When GaMg$_5$ [Cmmm] is calculated with r2SCAN meta-GGA, the reflectivity at 450 nm is 86 %, the reflectivity at 550 nm is 85 %, the reflectivity at 633 nm is 86 % and the reflectivity at 650 nm is 86 %.
We ran r2SCAN meta-GGA on ScPd2 [Pnma] and found that its reflectivity at 450 nm is 44 %, its reflectivity at 550 nm is 47 %, its reflectivity at 633 nm is 49 % and its reflectivity at 650 nm is 49 %.
When CuRhMgY [F$\bar{4}$3m] is calculated with r2SCAN meta-GGA, the reflectivity at 450 nm is 46 %, the reflectivity at 550 nm is 51 %, the reflectivity at 633 nm is 59 % and the reflectivity at 650 nm is 62 %.
When ZnCo$_2$Zr$_8$ [C2/m] is calculated with r2SCAN meta-GGA, the reflectivity at 450 nm is 55 %, the reflectivity at 550 nm is 55 %, the reflectivity at 633 nm is 57 % and the reflectivity at 650 nm is 57 %.
We ran r2SCAN meta-GGA on MoNiP [Pnma] and found that its reflectivity at 450 nm is 50 %, its reflectivity at 550 nm is 49 %, its reflectivity at 633 nm is 51 % and its reflectivity at 650 nm is 52 %.
We ran r2SCAN meta-GGA on LaY4Ag5 [P4/mmm] and found that its reflectivity at 450 nm is 42 %, its reflectivity at 550 nm is 39 %, its reflectivity at 633 nm is 53 % and its reflectivity at 650 nm is 55 %.
When P$_2$Te [C2/m] is calculated with r2SCAN+rVV10, the reflectivity at 450 nm is 37 %, the reflectivity at 550 nm is 37 %, the reflectivity at 633 nm is 40 % and the reflectivity at 650 nm is 41 %.
We ran r2SCAN meta-GGA on V3Ge [P4/mmm] and found that its reflectivity at 450 nm is 55 %, its reflectivity at 550 nm is 59 %, its reflectivity at 633 nm is 59 % and its reflectivity at 650 nm is 59 %.